C11H9FN2O2 (P-1, triclinic) was studied in r2SCAN+rVV10 shifted to the HSE06 gap, where its zero-frequency electronic refractive index equals 1.76, its optical dielectric constant equals 3.11, its refractive index n (λ = 589 nm) equals 1.81, its double refraction at long wavelengths equals 0.287, its 589 nm birefringence equals 0.326 and its Abbe no. equals 22.
LiAtO3 (P63, hexagonal) was studied in r2SCAN shifted to the HSE06 gap, where its zero-frequency electronic refractive index equals 2.22, its optical dielectric constant equals 4.91, its refractive index n (λ = 589 nm) equals 2.30, its double refraction at long wavelengths equals 0.153, its 589 nm birefringence equals 0.171 and its Abbe no. equals 20.
Within r2SCAN+rVV10 shifted to the HSE06 gap, Cd2BrCl3 (Pm, monoclinic) is found to have a zero-frequency electronic refractive index of 1.88, an optical dielectric constant of 3.55, a refractive index n (λ = 589 nm) of 1.92, a double refraction at long wavelengths of 0.037, a 589 nm birefringence of 0.040 and an Abbe no. of 33.
SrP3 (C2/m) was studied in r2SCAN shifted to the HSE06 gap, where its zero-frequency electronic refractive index equals 3.08, its optical dielectric constant equals 9.46, its refractive index n (λ = 589 nm) equals 3.59, its double refraction at long wavelengths equals 0.315, its 589 nm birefringence equals 0.399 and its E_onset (direct absorption, α = 1/μm) equals 1.25 eV.
strontium tellurite (Pnma, orthorhombic) was studied in r2SCAN shifted to the HSE06 gap, where its zero-frequency electronic refractive index equals 1.89, its optical dielectric constant equals 3.58, its refractive index n (λ = 589 nm) equals 1.93, its double refraction at long wavelengths equals 0.129, its 589 nm birefringence equals 0.142 and its Abbe no. equals 29.
Cr4MnZnSe8 (F-43m, cubic) was studied in r2SCAN shifted to the HSE06 gap, where its zero-frequency electronic refractive index equals 2.98, its optical dielectric constant equals 8.91, its refractive index n (λ = 589 nm) equals 3.76, its E_onset (direct absorption, α = 1/μm) equals 1.99 eV, its calculated absorption onset energy minus bandgap equals 0.78 eV and its E_onset (direct absorption, α = 10/μm) equals 2.21 eV.
KAsP2O8 (P-3, trigonal) was studied in r2SCAN shifted to the HSE06 gap, where its zero-frequency electronic refractive index equals 1.63, its optical dielectric constant equals 2.67, its refractive index n (λ = 589 nm) equals 1.65, its double refraction at long wavelengths equals 0.045, its 589 nm birefringence equals 0.051 and its Abbe no. equals 56.
TlZrS2Cl (P21/m) was studied in r2SCAN+rVV10 shifted to the HSE06 gap, where its zero-frequency electronic refractive index equals 2.58, its optical dielectric constant equals 6.68, its refractive index n (λ = 589 nm) equals 2.89, its double refraction at long wavelengths equals 0.258, its 589 nm birefringence equals 0.450 and its E_onset (direct absorption, α = 1/μm) equals 2.25 eV.
RbCaSbCl6 (P312) was studied in r2SCAN shifted to the HSE06 gap with spin–orbit coupling, where its zero-frequency electronic refractive index equals 1.81, its optical dielectric constant equals 3.26, its refractive index n (λ = 589 nm) equals 1.87, its double refraction at long wavelengths equals 0.022, its 589 nm birefringence equals 0.027 and its Abbe no. equals 18.
Within r2SCAN+U shifted to the HSE06 gap, CeNa2CsBr6 (R3, rhombohedral) is found to have a zero-frequency electronic refractive index of 1.62, an optical dielectric constant of 2.62, a refractive index n (λ = 589 nm) of 1.64, a double refraction at long wavelengths of 0.000, a 589 nm birefringence of 0.000 and an Abbe no. of 50.
LiCoSO5H (P21/c, monoclinic) was studied in r2SCAN+U shifted to the HSE06 gap, where its zero-frequency electronic refractive index equals 1.66, its optical dielectric constant equals 2.75, its refractive index n (λ = 589 nm) equals 1.67, its double refraction at long wavelengths equals 0.012, its 589 nm birefringence equals 0.013 and its Abbe no. equals 63.
Bi2Pb2Te4S (P-3m1, trigonal) was studied in r2SCAN+rVV10 shifted to the HSE06 gap, where its zero-frequency electronic refractive index equals 4.56, its optical dielectric constant equals 20.8, its refractive index n (λ = 589 nm) equals 6.88, its double refraction at long wavelengths equals 0.139, its 589 nm birefringence equals 0.497 and its E_onset (direct absorption, α = 1/μm) equals 1.34 eV.
SrRhRuO6 (P312) was studied in r2SCAN shifted to the HSE06 gap, where its zero-frequency electronic refractive index equals 3.26, its optical dielectric constant equals 10.6, its refractive index n (λ = 589 nm) equals 2.18, its double refraction at long wavelengths equals 1.209, its 589 nm birefringence equals 2.080 and its E_onset (direct absorption, α = 1/μm) equals 1.29 eV.
Within r2SCAN shifted to the HSE06 gap, Li2Sr2AlP3O12 (P21/c, monoclinic) is found to have a zero-frequency electronic refractive index of 1.62, an optical dielectric constant of 2.62, a refractive index n (λ = 589 nm) of 1.63, a double refraction at long wavelengths of 0.007, a 589 nm birefringence of 0.007 and an Abbe no. of 83.
Cu2O5P (Pnnm, orthorhombic) was studied in r2SCAN shifted to the HSE06 gap, where its zero-frequency electronic refractive index equals 2.79, its optical dielectric constant equals 7.78, its refractive index n (λ = 589 nm) equals 3.15, its double refraction at long wavelengths equals 0.752, its 589 nm birefringence equals 2.867 and its E_onset (direct absorption, α = 1/μm) equals 1.58 eV.
Within r2SCAN shifted to the HSE06 gap, V2O11Se3 (P21/c, monoclinic) is found to have a zero-frequency electronic refractive index of 2.09, an optical dielectric constant of 4.36, a refractive index n (λ = 589 nm) of 2.18, a double refraction at long wavelengths of 0.052, a 589 nm birefringence of 0.064 and an Abbe no. of 15.
Within r2SCAN shifted to the HSE06 gap, Y3Li4AsS8 (R-3m, rhombohedral) is found to have a zero-frequency electronic refractive index of 2.60, an optical dielectric constant of 6.74, a refractive index n (λ = 589 nm) of 2.83, a double refraction at long wavelengths of 0.152, a 589 nm birefringence of 0.221 and an Abbe no. of 8.2.
Within r2SCAN+rVV10 shifted to the HSE06 gap, InAgLa2Te5 (Cmc21, orthorhombic) is found to have a zero-frequency electronic refractive index of 3.41, an optical dielectric constant of 11.7, a refractive index n (λ = 589 nm) of 4.14, a double refraction at long wavelengths of 0.136, a 589 nm birefringence of 0.209 and an E_onset (direct absorption, α = 1/μm) of 1.36 eV.
AlLaSe3 (C2/m, monoclinic) was studied in r2SCAN+rVV10 shifted to the HSE06 gap, where its zero-frequency electronic refractive index equals 2.59, its optical dielectric constant equals 6.71, its refractive index n (λ = 589 nm) equals 2.79, its double refraction at long wavelengths equals 0.084, its 589 nm birefringence equals 0.096 and its E_onset (direct absorption, α = 1/μm) equals 2.90 eV.
AgGa3As2Se2 (P-4m2) was studied in r2SCAN shifted to the HSE06 gap, where its zero-frequency electronic refractive index equals 2.99, its optical dielectric constant equals 8.96, its refractive index n (λ = 589 nm) equals 3.24, its double refraction at long wavelengths equals 0.006, its 589 nm birefringence equals 0.263 and its E_onset (direct absorption, α = 1/μm) equals 0.99 eV.
Within r2SCAN+U shifted to the HSE06 gap, V4Mn2Na6O15 (P2/c, monoclinic) is found to have a zero-frequency electronic refractive index of 1.95, an optical dielectric constant of 3.81, a refractive index n (λ = 589 nm) of 2.02, a double refraction at long wavelengths of 0.076, a 589 nm birefringence of 0.094 and an Abbe no. of 17.
Within r2SCAN shifted to the HSE06 gap, K2PO4 (P21/c) is found to have a zero-frequency electronic refractive index of 1.55, an optical dielectric constant of 2.40, a refractive index n (λ = 589 nm) of 1.56, a double refraction at long wavelengths of 0.066, a 589 nm birefringence of 0.072 and an Abbe no. of 68.
TiRbSeS2 (P-1, triclinic) was studied in r2SCAN+rVV10 shifted to the HSE06 gap, where its zero-frequency electronic refractive index equals 2.55, its optical dielectric constant equals 6.50, its refractive index n (λ = 589 nm) equals 3.08, its double refraction at long wavelengths equals 0.568, its 589 nm birefringence equals 1.181 and its E_onset (direct absorption, α = 1/μm) equals 1.92 eV.
Within r2SCAN shifted to the HSE06 gap with spin–orbit coupling, Rb2TlCl3 (Immm) is found to have a zero-frequency electronic refractive index of 1.73, an optical dielectric constant of 3.00, a refractive index n (λ = 589 nm) of 1.77, a double refraction at long wavelengths of 0.026, a 589 nm birefringence of 0.036 and an Abbe no. of 24.
PaBaNaO4 (Imma, orthorhombic) was studied in r2SCAN shifted to the HSE06 gap, where its zero-frequency electronic refractive index equals 1.83, its optical dielectric constant equals 3.33, its refractive index n (λ = 589 nm) equals 1.86, its double refraction at long wavelengths equals 0.134, its 589 nm birefringence equals 0.142 and its Abbe no. equals 37.
Ru2Ge3 (P-4c2, tetragonal) was studied in r2SCAN shifted to the HSE06 gap, where its zero-frequency electronic refractive index equals 4.59, its optical dielectric constant equals 21.0, its refractive index n (λ = 589 nm) equals 5.22, its double refraction at long wavelengths equals 0.239, its 589 nm birefringence equals 0.558 and its E_onset (direct absorption, α = 1/μm) equals 1.50 eV.
Within r2SCAN+rVV10 shifted to the HSE06 gap, TmSm2Cs3Se6 (C2/m, monoclinic) is found to have a zero-frequency electronic refractive index of 2.29, an optical dielectric constant of 5.23, a refractive index n (λ = 589 nm) of 2.44, a double refraction at long wavelengths of 0.078, a 589 nm birefringence of 0.111 and an Abbe no. of 10.
MgP3O9 (Cc) was studied in r2SCAN shifted to the HSE06 gap, where its zero-frequency electronic refractive index equals 2.14, its optical dielectric constant equals 4.60, its double refraction at long wavelengths equals 1.145, its 589 nm birefringence equals 1.123, its E_onset (direct absorption, α = 1/μm) equals 1.31 eV and its calculated absorption onset energy minus bandgap equals 0.05 eV.
Within r2SCAN+U+rVV10 shifted to the HSE06 gap, MoRbH2Cl8 (P-1, triclinic) is found to have a zero-frequency electronic refractive index of 2.01, an optical dielectric constant of 4.03, a refractive index n (λ = 589 nm) of 2.31, a double refraction at long wavelengths of 0.076, a 589 nm birefringence of 0.291 and an E_onset (direct absorption, α = 1/μm) of 1.47 eV.
When Ti2O3 (R-3c) is measured, the electronic permittivity is 27.7 (along c, IR reflectance oscillator fit). Ti2O3 (P-1) was studied in r2SCAN+U shifted to the HSE06 gap, where its zero-frequency electronic refractive index equals 2.42, its optical dielectric constant equals 5.84, its refractive index n (λ = 589 nm) equals 2.86, its double refraction at long wavelengths equals 0.100, its 589 nm birefringence equals 0.431 and its E_onset (direct absorption, α = 1/μm) equals 1.76 eV.
Within r2SCAN+U shifted to the HSE06 gap, MnGe2F6 (C2/c) is found to have a zero-frequency electronic refractive index of 1.66, an optical dielectric constant of 2.74, a refractive index n (λ = 589 nm) of 1.68, a double refraction at long wavelengths of 0.043, a 589 nm birefringence of 0.052 and an Abbe no. of 33.
Within r2SCAN shifted to the HSE06 gap, OsCs3H7 (Fmm2, orthorhombic) is found to have a zero-frequency electronic refractive index of 1.87, an optical dielectric constant of 3.51, a refractive index n (λ = 589 nm) of 1.93, a double refraction at long wavelengths of 0.030, a 589 nm birefringence of 0.042 and an Abbe no. of 22.